Calculated properties

CsGdS2 (R-3m) | PBE | total spin moment 0.00 μB/formula unit
Ba3CoO6 (C2/m) | HSE06 (remark: another spin order may be lower) | total spin moment 3.0 μB/formula unit
Rh2F13 (P-1) | r2SCAN | total spin moment 0.00 μB/formula unit
AgTiO(AsO4) (P21/c) | r2SCAN | total spin moment 0.00 μB/formula unit
cobalt monoboride (Pnma) | r2SCAN0 | total spin moment 1.1 μB/formula unit
WB2 (Pnma) | r2SCAN | total spin moment 0.00 μB/formula unit
Rb4Hf2(O2)F10 (Pnnm) | r2SCAN+rVV10 | total spin moment 0.00 μB/formula unit
CdCoVO4 (Pmmn) | PBE+U (remark: another spin order may be lower) | total spin moment 4.00 μB/formula unit
LiBa2ReN4 (P21/m) | r2SCAN | total spin moment 0.00 μB/formula unit
Al2IrO6 (P42/mnm) | r2SCAN | total spin moment 0.00 μB/formula unit
KNi2Te3 (R-3m) | PBE | total spin moment 0.00 μB/formula unit
KMnFeS3 (C2221) | r2SCAN+rVV10 | total spin moment 0.00 μB/formula unit
Zr5TiCr4Ga6 (Amm2) | PBE | total spin moment 0.00 μB/formula unit
Lu2Fe9Ni3Sb7 (P-6) | PBE (remark: another spin order may be lower) | total spin moment 19.70 μB/formula unit
KMo2Cl4F3 (C2) | r2SCAN | total spin moment 0.00 μB/formula unit
CaHf(PO4)2 (C2/m) | HSE06 | total spin moment 0.00 μB/formula unit
Sm5YN4 (R-3m) | r2SCAN (remark: 4f moments left out; the magnetic order is undecided) | total spin moment 0.00 μB/formula unit
potassium hexafluoroosmate(V) (R-3m) | r2SCAN (remark: another spin order may be lower) | total spin moment 3.00 μB/formula unit
EuHg2 (P6/mmm) | r2SCAN | total spin moment 0.00 μB/formula unit
Co3SnSi (R-3m) | r2SCAN | total spin moment 0.00 μB/formula unit
K3TeF (Pm-3m) | r2SCAN+rVV10 | total spin moment 0.00 μB/formula unit
Ta7S12 (C2/m) | r2SCAN+rVV10 | total spin moment 0.00 μB/formula unit
Fe2AsF3 (I-4m2) | r2SCAN+U | total spin moment 0.00 μB/formula unit
TiV3Pt8 (Amm2) | r2SCAN | total spin moment 0.00 μB/formula unit
Cs2Sr2(CO3)3 (I213) | r2SCAN | total spin moment 0.00 μB/formula unit
SrLa2NiTe5 (Pmmm) | r2SCAN | total spin moment 0.00 μB/formula unit
In4SbAs3 (Pmn21) | HSE06 | total spin moment 0.00 μB/formula unit
CsMgScSe3 (Cmcm) | r2SCAN+rVV10 | total spin moment 0.00 μB/formula unit
NaCl-type zirconium monoarsenide | r2SCAN | total spin moment 0.00 μB/formula unit
Mn3BiI3 (Pm) | LDA (remark: not the ground state) | total spin moment 14.09 μB/formula unit
RbAu4Bi4 (P42/nmc) | r2SCAN+rVV10 | total spin moment 0.00 μB/formula unit
ScPtGe (Pnma) | r2SCAN | total spin moment 0.00 μB/formula unit